Within r²SCAN+rVV10, monolayer WSSe (S side down) on TaN(110) is found to have an ideal work of separation (unrelaxed) of 1.399 J/m2, an interlayer distance of 2.491 Å, a work function Φ of the contact of 4.334 eV and a shift of the vacuum level caused by the 2D overlayer of -0.592 eV.
ML tin selenide contacted by ruthenium(0001) was studied in r²SCAN+rVV10 (remark: the sheet didn't stay whole), where its ideal work of separation (unrelaxed) equals 2.980 J/m2, its work function Φ of the contact equals 5.140 eV and its shift of the vacuum level caused by the 2D overlayer equals -0.023 eV.
ML tin selenide contacted by zinc(0001) was studied in r²SCAN+rVV10, where its ideal work of separation (unrelaxed) equals 0.570 J/m2, its interlayer distance equals 3.021 Å, its work function Φ of the contact equals 4.259 eV and its shift of the vacuum level caused by the 2D overlayer equals -0.206 eV.
monolayer α-In2Se3 (octahedral In down) on TiTe2 was studied in r²SCAN+rVV10, where its ideal work of separation (unrelaxed) equals 0.254 J/m2, its interlayer distance equals 3.51 Å, its work function Φ of the contact equals 4.996 eV and its shift of the vacuum level caused by the 2D overlayer equals -1.025 eV.
Within r²SCAN+rVV10, monolayer phosphorene on Cu(110) (remark: the sheet didn't stay whole) is found to have an ideal work of separation (unrelaxed) of 1.842 J/m2, an interlayer distance of 1.97 Å, a work function Φ of the contact of 4.464 eV and a shift of the vacuum level caused by the 2D overlayer of 0.063 eV.
Within r²SCAN+rVV10, monolayer InSe on Td-WTe2 is found to have an ideal work of separation (unrelaxed) of 0.243 J/m2, an interlayer distance of 3.32 Å, a work function Φ of the contact of 4.58 eV and a shift of the vacuum level caused by the 2D overlayer of 0.0799 eV.
Within r²SCAN+rVV10, ML WSi2N4 contacted by palladium(110) is found to have an ideal work of separation (unrelaxed) of 0.749 J/m2, an interlayer distance of 2.352 Å, a work function Φ of the contact of 4.910 eV and a shift of the vacuum level caused by the 2D overlayer of -1.012 eV.
ML lead iodide contacted by thallium(0001) was studied in r²SCAN+rVV10, where its ideal work of separation (unrelaxed) equals 0.269 J/m2, its interlayer distance equals 3.43 Å, its work function Φ of the contact equals 3.58 eV and its shift of the vacuum level caused by the 2D overlayer equals 0.113 eV.
Within r²SCAN+rVV10, ML titanium trisulfide contacted by gold(111) is found to have an ideal work of separation (unrelaxed) of 0.651 J/m2, an interlayer distance of 2.81 Å, a work function Φ of the contact of 5.28 eV and a shift of the vacuum level caused by the 2D overlayer of -0.284 eV.
ML antimonene contacted by rhodium ditelluride was studied in r²SCAN+rVV10, where its ideal work of separation (unrelaxed) equals 0.414 J/m2, its interlayer distance equals 3.05 Å, its work function Φ of the contact equals 5.22 eV and its shift of the vacuum level caused by the 2D overlayer equals -0.884 eV.
ML antimony telluride contacted by platinum ditelluride was studied in r²SCAN+rVV10, where its ideal work of separation (unrelaxed) equals 0.281 J/m2, its interlayer distance equals 3.41 Å, its work function Φ of the contact equals 4.42 eV and its shift of the vacuum level caused by the 2D overlayer equals -0.0451 eV.
Within r²SCAN+rVV10, ML h-BN contacted by titanium nitride (110) is found to have an ideal work of separation (unrelaxed) of 0.746 J/m2, an interlayer distance of 2.659 Å, a work function Φ of the contact of 3.072 eV and a shift of the vacuum level caused by the 2D overlayer of -0.452 eV.
ML tungsten diselenide contacted by osmium(0001) was studied in r²SCAN+rVV10, where its ideal work of separation (unrelaxed) equals 1.12 J/m2, its interlayer distance equals 2.53 Å, its work function Φ of the contact equals 5.46 eV and its shift of the vacuum level caused by the 2D overlayer equals -1.13 eV.
Within r²SCAN+rVV10, ML gallium selenide contacted by iridium oxide (110) is found to have an ideal work of separation (unrelaxed) of 0.416 J/m2, an interlayer distance of 2.29 Å, a work function Φ of the contact of 6.11 eV and a shift of the vacuum level caused by the 2D overlayer of -0.479 eV.
Within r²SCAN+rVV10, monolayer ZrSe2 on Pd(100) is found to have an ideal work of separation (unrelaxed) of 1.480 J/m2, an interlayer distance of 2.158 Å, a work function Φ of the contact of 5.182 eV and a shift of the vacuum level caused by the 2D overlayer of 0.020 eV.
Within r²SCAN+rVV10, ML zirconium disulfide contacted by antimony(01-12) is found to have an ideal work of separation (unrelaxed) of 0.367 J/m2, an interlayer distance of 3.32 Å and a work function Φ of the contact of 4.41 eV.